According to optB86b-vdW, tetragonal Cl1 O1 Y1 in No. 139 has an exfoliation energy per unit area of 26.7 meV Å⁻².

At the vdW-DF3-opt2 level, rhombohedral Cs2 O1 in No. 166 shows an exfoliation energy per unit area of 9.8 meV Å⁻².

At the r²SCAN+rVV10 level, orthorhombic Be1 Cl1 H1 in No. 36 (orbitals: Be Cl H) shows an exfoliation energy per unit area of 11.8 meV Å⁻², a relative Be-s weight at the valence band edge of the isolated layer of 1 %, a Be p contribution to the monolayer valence band maximum of 5 %, a relative Cl-s weight at the valence band edge of the isolated layer of 0.0 %, a Cl p contribution to the monolayer valence band maximum of 59 % and a relative H-s weight at the valence band edge of the isolated layer of 33 %.

According to r²SCAN+D4, monoclinic S2 Se1 Te1 W2 in No. 6 has an exfoliation energy per unit area of 22.7 meV Å⁻².